Calculated properties

Task: estimate the HSE06 hybrid DFT result for the V_Te defect in Ag2CdSiTeSe3 (Cm, no. 8).
Answer: transition level above valence band (+2/0) 0.25 eV, transition level below conduction band (+2/0) 0.96 eV, transition level above valence band (0/-1) 1.08 eV, transition level below conduction band (0/-1) 0.13 eV, transition level above valence band (-1/-2) 1.17 eV and transition level below conduction band (-1/-2) 0.04 eV

Task: estimate the HSE06 hybrid DFT result for the N_O–V_O pair in baddeleyite-type HfO2.
Answer: transition level above valence band (+4/+3) 1.23 eV, transition level below conduction band (+4/+3) 4.46 eV, transition level above valence band (+3/+1) 1.28 eV, transition level below conduction band (+3/+1) 4.41 eV, transition level above valence band (+1/0) 4.04 eV and transition level below conduction band (+1/0) 1.65 eV

Q: What does HSE06 hybrid DFT give for the Sb_Sn defect in kesterite AgCuZnSnSe4?
A: The transition level above valence band (+1/0) is 0.51 eV and the transition level below conduction band (+1/0) is 0.28 eV.

Q: What does r²SCAN+rVV10 with HSE06 band edges give for the N_Te defect in HgCdTe2 (Pmn21, no. 31) (site 2a at 0 0.42 0.87)?
A: The transition level above valence band (0/-1) is 0.04 eV and the transition level below conduction band (0/-1) is 0.68 eV.